α-sodium thioantimonate by r²SCAN+rVV10 -> unit-cell volume 363.0 Å³, number of formula units Z 2